Computed values

[DFT (r2SCAN)] Ba2H2BrCl (space group P4mm): mh* (ab plane) = 4.9 m_0, hole effective mass along the c axis = 0.60 m_0